r2SCAN+rVV10 run on Ce2AgBr8 (C2/m) finished: volume of the conventional unit cell = 653.2 Å³, number of formula units Z = 2
r²SCAN run on PtNiF6 (R-3, #148) finished: volume of the conventional unit cell (hexagonal axes, 24 atoms) = 285.4 Å³
BEEF-vdW run on SiSe (Cmc21) finished: volume of the conventional unit cell (Z = 4) = 215.6 Å³, volume per atom = 26.95 Å³
r²SCAN run on GaBSb2 (R3m, #160) finished: volume of the conventional unit cell (hexagonal axes) = 279.6 Å³, number of atoms in the cell = 12
r²SCAN run on SnSm2S5 (Pbam, #55) finished: volume of the conventional unit cell = 345.8 Å³, number of atoms in the cell = 16
MACE-MPA-0 (machine-learned potential) run on Mo3Rh2Co (P-6m2) finished: volume of the conventional unit cell = 85.67 Å³, number of formula units Z = 1
SOGGA run on Be2MgP2 (P-3m1, #164) finished: volume of the conventional unit cell = 69.84 Å³, number of formula units Z = 1
MACE-MPA-0 (machine-learned potential) run on Al4Cu2TaNb (C2, #5) finished: volume of the conventional unit cell = 736.3 Å³, number of formula units Z = 6
MACE-MPA-0 (machine-learned potential) run on Sn2Mn2Yb (I4/mmm, #139) (remark: not the ground state) finished: volume of the conventional unit cell = 219.9 Å³, number of formula units Z = 2
SevenNet-0 (machine-learned potential) run on TlAlGaHf (F222, #22) finished: volume of the conventional unit cell (Z = 4) = 313.3 Å³
r²SCAN run on Rb2C3O3N3H (Cmcm, #63) finished: volume of the conventional unit cell (Z = 4) = 657.6 Å³, volume per atom = 13.70 Å³
PET-OMat-S (machine-learned potential) run on In2S (diindium sulfide) (Cmcm, #63) finished: volume of the conventional unit cell = 314.7 Å³, number of atoms in the cell = 12